amorphous (SiO2)0.788(Na2O)0.182(B2O3)0.03 / r2SCAN+rVV10 (remark: a learned potential made the glass; this method failed its lab check; its conductivities tend to be low) / 100 K thermal conductivity by the Allen-Feldman (AF) method 0.434 W/(m K) / 150 K thermal conductivity by the Allen-Feldman (AF) method 0.586 W/(m K) / 200 K thermal conductivity by the Allen-Feldman (AF) method 0.688 W/(m K) / 250 K thermal conductivity by the Allen-Feldman (AF) method 0.762 W/(m K) / 400 K thermal conductivity by the Allen-Feldman (AF) method 0.893 W/(m K) / 500 K thermal conductivity by the Allen-Feldman (AF) method 0.940 W/(m K)
orthorhombic Y3GaO6 in Cmc21 / an independent-particle absorption spectrum (r2SCAN, shifted to HSE06's gap) / theoretical optical absorption edge minus bandgap 0.25 eV / birefringence at a wavelength of 589 nm 0.034 / RI at 589 nm 1.93
triclinic V2(PO4)3 in P-1 / r2SCAN+U shifted to the HSE06 gap / long-wavelength limit of the optical refractive index n∞ 2.09 / high-frequency dielectric constant 4.38 / RI at 589 nm 2.56 / birefringence Δn at long wavelengths 0.077 / birefringence at a wavelength of 589 nm 0.445 / direct absorption edge (α = 1 μm⁻¹) 2.08 eV
tetragonal La5Au2Sb in I4/mcm / DFT-r2SCAN / spin contribution to the total magnetic moment with SOC 1.14 μB per formula unit